Compound	Symmetry	Method	Result
TlAg3S2	P-3m1, #164	HSEsol	unit-cell volume (Z = 1) 150.3 Å³; volume per atom 25.05 Å³
BeZrIrAl	F-43m, #216	WC	unit-cell volume 236.1 Å³; number of formula units Z 4
Ta4GeC2P	P-6m2, #187	PBEsol	unit-cell volume (Z = 1) 108.7 Å³; volume per atom 13.58 Å³
Cs3ReO5	Cmcm	r2SCAN	unit-cell volume 779.8 Å³; number of formula units Z 4